crystal; symmetry; method; remark; ω_TO(Γ) [cm^-1]; experimental value
zinc blende gallium antimonide; -; MS2; -; 224; zone-centre TO phonon 28.3 meV (zincblende, inelastic neutron scattering)
yttrium orthovanadate; I41/amd, #141; PBE+U; the highest polar mode's; 788; -
beta-magnesium silicide; -; revPBE+D3; -; 308; zone-centre TO phonon 271 cm⁻¹ (300 K, dispersive Fourier reflection spectroscopy)